Simulation summary

| Formula | Symmetry | Method | Remark | Result |
|---|---|---|---|---|
| CsCl-type SiRu | - | WC | - | cell volume 24.95 Å³; number of formula units Z 1; volume per atom 12.48 Å³ |
| Cs2MoOF5 | I4mm | r2SCAN meta-GGA | - | volume of the unit cell (Z = 2) 378.0 Å³; volume per atom 21.00 Å³ |
| Ti2Ru3In | P4/mmm | GGA-PBEsol | - | cell volume V 88.90 Å³; number of formula units Z 1; volume per atom 14.82 Å³ |
| Br8 Cs1 H2 U1 | P-1, triclinic | r2SCAN+rVV10 | - | cell volume V (Z = 1) 371.8 Å³ |
| Ag2 Ga2 S1 Se3 | P1, triclinic | r2SCAN meta-GGA | - | unit cell volume (16 atoms) 381.6 Å³ |
| titanium dioxide(B) | C2/m, monoclinic | r2SCAN+U | - | unit cell volume 286.8 Å³; number of atoms in the cell 24 |
| Cu1 Ga2 In1 La1 | Imm2, orthorhombic | PET-OMat-S (machine-learned potential) | - | conventional cell volume 210.7 Å³; number of formula units Z 2 |
| Bi2 Sc3 | R-3m, rhombohedral | r2SCAN meta-GGA | - | conventional cell volume (hexagonal axes) 814.6 Å³; number of atoms in the cell 30; volume per atom 27.15 Å³ |
| Co3 Ni3 W2 | R32, rhombohedral | SevenNet-0 (machine-learned potential) | - | volume of the unit cell (hexagonal axes) 290.1 Å³; number of formula units Z 3 |
| L10 PtZn | P4/mmm | PET-OMat-S (machine-learned potential) | - | unit cell volume (Z = 1) 29.24 Å³ |
| Ba2 Cu1 O6 W1 | I4/mmm, tetragonal | r2SCAN meta-GGA | - | cell volume (20 atoms) 269.8 Å³ |
| Ge2 Te3 | R-3m, rhombohedral | optB86b-vdW | - | cell volume (hexagonal axes) 406.8 Å³; number of atoms in the cell 15 |
| In | Pm-3m | rSCAN | - | unit cell volume 28.02 Å³; number of atoms in the cell 1 |
| WC | Cmcm | r2SCAN meta-GGA | - | unit-cell volume 91.02 Å³; number of atoms in the cell 8 |
| Mg4 O7 Zn3 | I4/mmm, tetragonal | PET-OMAD-S (machine-learned potential) | - | unit cell volume (28 atoms) 266.7 Å³ |
| Ca2 In8 Ni1 | P4/mmm, tetragonal | r2SCAN meta-GGA | - | unit cell volume 260.8 Å³; number of formula units Z 1 |
| Al1 B5 N4 P2 | P3m1, trigonal | rVV10 | - | cell volume (Z = 1) 149.9 Å³ |
| Fe2 Ge1 La1 | R-3m, rhombohedral | PET-OMat-S (machine-learned potential) | - | unit cell volume (hexagonal axes, Z = 3) 230.9 Å³; volume per atom 19.24 Å³ |
| Cs1 Sc1 Te2 | R3m, rhombohedral | PET-OMat-S+D3(BJ) (machine-learned potential) | - | cell volume (hexagonal axes) 418.1 Å³; number of atoms in the cell 12 |
| Nb1 Sc1 Si1 | Fmmm, orthorhombic | GGA-PBEsol | - | conventional cell volume 412.1 Å³; number of atoms in the cell 24; volume per atom 17.17 Å³ |
| Ni3Si (trinickel silicide) | P63/mmc, hexagonal | r2SCAN meta-GGA | - | volume of the conventional unit cell 83.36 Å³; number of atoms in the cell 8 |
| Ga1 Te2 Zr6 | P-62m, hexagonal | r2SCAN meta-GGA | - | volume of the conventional unit cell (9 atoms) 197.1 Å³ |
| Ni2 Pt1 Si4 Zr1 | Pm, monoclinic | MACE-MPA-0 (machine-learned potential) | doubtful: it relaxed to a cell whose proportions differ from the given one's by over 8% | volume of the conventional unit cell 115.3 Å³; number of formula units Z 1 |
| Cs1 Na1 O4 Os1 | I-4, tetragonal | r2SCAN meta-GGA | - | volume of the unit cell (14 atoms) 327.1 Å³ |
| Y3Rh2Ge7 | Cmmm | r2SCAN meta-GGA | - | cell volume V (24 atoms) 463.9 Å³; volume per atom 19.33 Å³ |
| Al1 As1 In1 Sb1 | Pmm2, orthorhombic | GGA-PBEsol | - | unit-cell volume 114.0 Å³; number of atoms in the cell 4 |
| Si1 Sn2 Te6 | P1, triclinic | r2SCAN+rVV10 | - | conventional cell volume (54 atoms) 1734 Å³; volume per atom 32.11 Å³ |
| PtSi (platinum silicide) | F-43m, cubic | revTPSS | - | volume of the conventional unit cell 155.0 Å³; number of atoms in the cell 8 |
| LaCuOSe (lanthanum copper oxyselenide) | P4/nmm, tetragonal | GGA-PBE | - | cell volume (8 atoms) 147.0 Å³ |
| Cl1 I1 Mg1 | C2/m, monoclinic | r2SCAN+rVV10 | - | unit cell volume (12 atoms) 340.2 Å³ |
| Li1 Na7 Se4 | P-43m, cubic | MACE-MPA-0 (machine-learned potential) | - | unit cell volume 310.3 Å³; number of formula units Z 1; volume per atom 25.86 Å³ |
| PdNiGaAl | P4mm | HSE06 hybrid DFT | - | unit-cell volume 52.51 Å³; number of atoms in the cell 4 |